Q: What does r²SCAN+rVV10 give for CHCl3 (space group Pnma, orthorhombic)?
A: The electron mass (along c) is 1.0 m_e, the electron mass (along b) is 1.2 m_e and the electron mass (along a) is 4.6 m_e.

Q: What does r2SCAN give for Sr7H12At2 (space group P-6, hexagonal)?
A: The electron mass (in the ab plane) is 2.4 m_e and the electron mass (along c) is 1.8 m_e.

Task: estimate the r2SCAN result for K3Ti2TaO8 (space group P-3m1, trigonal).
Answer: electron mass (in the ab plane) 1.0 m_e and electron mass (along c) 3.1 m_e

Task: estimate the r²SCAN+U+rVV10 result for K3Ti2Cl9 (space group Cmc21, orthorhombic).
Answer: electron mass (along a) 2.2 m_e

Q: What does r2SCAN give for RbMnRu2O8 (space group P-1, triclinic)?
A: The electron mass (at 14° from [1−10]) is 2.5 m_e, the electron mass (at 14° from [110]) is 5.2 m_e and the electron mass (at 4° from the normal to the ab plane) is 31 m_e.

Task: estimate the r²SCAN+rVV10 result for orthorhombic CsAgCl2.
Answer: electron mass (along a) 0.39 m_e, electron mass (along c) 0.43 m_e and electron mass (along b) 0.43 m_e

Task: estimate the r2SCAN result for CuIn2F8 (space group C2/m, monoclinic).
Answer: electron mass (at 21° from [101]) 3.4 m_e and electron mass (along b) 7.0 m_e

Task: estimate the r2SCAN result for K2LiCoH6 (space group P-3m1, trigonal).
Answer: electron mass (in the ab plane) 1.3 m_e and electron mass (along c) 0.88 m_e

Q: What does r2SCAN give for CaCePa2O8 (space group I-4m2, tetragonal)?
A: The electron mass (in the ab plane) is 15 m_e and the electron mass (along c) is 17 m_e.

Q: What does r²SCAN+rVV10 give for VSbO2F6 (space group P-1, triclinic)?
A: The electron mass (at 3° from [10−1]) is 6.7 m_e.

Q: What does r²SCAN+rVV10 give for C12H12CoN2O6V2 (space group P-1, triclinic)?
A: The electron mass (at 2° from [1−10]) is 10 m_e and the electron mass (at 3° from [110]) is 17 m_e.

Task: estimate the r2SCAN result for K2NbOF5 (space group I4, tetragonal).
Answer: electron mass (in the ab plane) 28 m_e

Task: estimate the r2SCAN result for YSiSe3 (space group P21/c, monoclinic).
Answer: electron mass (at 17° from a) 1.0 m_e, electron mass (at 17° from the normal to the ab plane) 2.9 m_e and electron mass (along b) 3.5 m_e

Task: estimate the r²SCAN+U result for Ba6Mn5O16 (space group Cmce, orthorhombic).
Answer: electron mass (along a) 12 m_e and electron mass (along c) 32 m_e

Q: What does r²SCAN+rVV10 give for ZnAl2Br8 (space group C2/m)?
A: The electron mass (at 12° from a) is 0.61 m_e, the electron mass (along b) is 0.93 m_e and the electron mass (at 12° from the normal to the ab plane) is 1.2 m_e.

Q: What does r2SCAN give for Sr7HfN6 (space group Pbcn)?
A: The electron mass (along c) is 0.39 m_e, the electron mass (along b) is 0.40 m_e and the electron mass (along a) is 0.44 m_e.

Q: What does r2SCAN give for Ca3(BO3)P (space group P63/mmc, hexagonal)?
A: The electron mass (in the ab plane) is 0.76 m_e and the electron mass (along c) is 2.3 m_e.

Q: What does r²SCAN+rVV10 give for K2ZrTeS2 (space group Cmcm, orthorhombic)?
A: The electron mass (along c) is 0.30 m_e, the electron mass (along a) is 1.9 m_e and the electron mass (along b) is 4.8 m_e.

Q: What does r2SCAN give for Ag2PbAlF8 (space group P-1)?
A: The electron mass (at 20° from c) is 2.8 m_e, the electron mass (at 14° from [110]) is 12 m_e and the electron mass (at 21° from [1−10]) is 26 m_e.

Task: estimate the r2SCAN result for SrCoN3 (space group C2/m, monoclinic).
Answer: electron mass (at 7° from a) 3.2 m_e, electron mass (along b) 8.5 m_e and electron mass (at 7° from the normal to the ab plane) 24 m_e

Q: What does r2SCAN give for Rb2CaP4O12 (space group I-4, tetragonal)?
A: The electron mass (in the ab plane) is 0.53 m_e and the electron mass (along c) is 0.56 m_e.

Task: estimate the r2SCAN result for K2PbHgF8 (space group P2/m, monoclinic).
Answer: electron mass (at 6° from the normal to the bc plane) 0.93 m_e, electron mass (at 6° from c) 1.2 m_e and electron mass (along b) 1.3 m_e

Q: What does r²SCAN+U give for SrCo(SeO4)2 (space group R-3)?
A: The electron mass (in the ab plane) is 0.48 m_e and the electron mass (along c) is 0.60 m_e.

Task: estimate the r2SCAN result for NaReF8 (space group P4/nmm, tetragonal).
Answer: electron mass (along c) 3.4 m_e